Formula	Symmetry	Theory	Result	lab value
trigonal Cu2ScAlO4	P3	PET-MAD, harmonic, at constant volume, on a structure that the potential relaxed and DFT didn't	harmonic heat capacity at 298 K by a learned potential 149.6 J/(mol K)	-
Be4SiO6	C222	r2SCAN, quasi-harmonic to first order, at constant pressure, with the electrons' part, if any	r2SCAN isobaric heat capacity at 300 K 147 J/(mol K)	-
trigonal Sr2Bi2Te5	P-3m1	r2SCAN+rVV10	constant-volume heat capacity (Cv, 50 K) 133.2 J/(mol K); constant-volume heat capacity (Cv, 100 K) 193.5 J/(mol K); constant-volume heat capacity (Cv, 200 K) 216.0 J/(mol K); constant-volume heat capacity (Cv, 298 K) 220.5 J/(mol K); constant-volume heat capacity (Cv, 600 K) 223.2 J/(mol K); constant-volume heat capacity (Cv, 1000 K) 224.1 J/(mol K)	-
orthorhombic Ni3B (trinickel boride)	Pnma	r2SCAN+DMFT at 600 K with a fixed double counting, paramagnetic	theoretical paramagnetic-phase band gap from dynamical mean-field theory 0.0 eV; DMFT mass enhancement 1.39; γ_DMFT per f.u. 7.2 mJ/(mol K²); maximum DMFT instantaneous local moment √⟨m_z²⟩ 1.01 Bohr magnetons; largest persistent on-site moment along one axis in the paramagnetic DMFT solution 0.08 Bohr magnetons	band gap = 0 eV (a metal, no gap), Sommerfeld coefficient = 11.2 mJ/(mol K²) (single crystal)
Ce3Ga4Cl	I4/mcm	r²SCAN	energy above the ground-state hull 0.0 meV/atom; crystal binding energy relative to isolated atoms 4.14 eV atom⁻¹; electronic DOS g(EF) 0.44 per eV per atom; unrenormalized Sommerfeld coefficient γ0 8.24 mJ/(mol K²); mass density 6.62 g/cm³	-
tetragonal Sc2Rh5BeB2	P4/mbm	r²SCAN	energy above the ground-state hull 0.0 meV/atom; crystal binding energy relative to isolated atoms 6.03 eV atom⁻¹; electronic DOS g(EF) 0.39 per eV per atom; unrenormalized Sommerfeld coefficient γ0 9.1 mJ/(mol K²); mass density 8.43 g/cm³	-
rhombohedral CaGa2As2	R-3m	PET-OMAD-S (machine-learned potential)	entropy at 298.15 K 176.00 J/(mol K)	-
trigonal Ba3CoSb2O9	P-3m1	r2SCAN+U	phonon entropy Sph(50 K) 24 J/(mol K); phonon entropy Sph(100 K) 96 J/(mol K); phonon entropy Sph(200 K) 240 J/(mol K); phonon entropy Sph(298 K) 356 J/(mol K); phonon entropy Sph(600 K) 590 J/(mol K); phonon entropy Sph(1000 K) 774 J/(mol K)	-